DFT results

compound; space group; functional; result
tetragonal HgS5Zn4; I-4; DFT-PBEsol; "unit-cell volume 406.2 Å³; number of formula units Z 2; volume per atom 20.31 Å³"
cubic AuIn2; Fm-3m; DFT-r2SCAN; "unit-cell volume 284.2 Å³; number of formula units Z 4"
hexagonal Cs2Pt; P6_3/mmc; DFT-r2SCAN; "unit-cell volume 228.0 Å³; number of formula units Z 2"
Ca2GeTe3; Immm; DFT (LDA); "unit-cell volume 347.0 Å³; number of formula units Z 2"
triclinic CuMg2O6W; P1; DFT-r2SCAN; unit-cell volume (10 atoms) 109.7 Å³
tetragonal Na2O5WZn; P4/nmm; DFT-r2SCAN; "unit-cell volume (18 atoms) 241.4 Å³; volume per atom 13.41 Å³"
trigonal InN2Sc; P3m1; DFT-PBE; "unit-cell volume 243.5 Å³; number of formula units Z 4"
hexagonal CaGa6Ni4; P-6m2; OFR2; "unit-cell volume 158.5 Å³; number of formula units Z 1; volume per atom 14.41 Å³"